Calculated properties

pilsenite (Bi4Te3) in R-3m, holes by r²SCAN + spin-orbit coupling (remark: The undoped crystal's own electrons and holes change the coefficient by 10 μV/K or more up to 10¹⁹ per cm³ at 300 K, up to 10²⁰ at 600 K and up to 10²⁰ at 900 K, and the second set's often at heavier doping and lower temperature too. Those values, of which some even have their sign reversed, hang on the overlap, and on giving electrons and holes the same relaxation time. r2SCAN can close a real gap) -> thermopower at 300 K for a doping level of 1e+18 cm⁻³ -90 uV/K, thermopower at 300 K for a doping level of 1e+19 cm⁻³ -65 uV/K, thermopower at 300 K for a doping level of 1e+20 cm⁻³ 112 uV/K